potassium cobalt formate (KCo(HCO2)3) in P6_322; r²SCAN+U (remark: without LO-TO splitting); top optical phonon: 3033 cm⁻¹
BiIn2LaTe4 in P2/m; DFT (LDA) (remark: without LO-TO splitting); top optical phonon: 141 cm⁻¹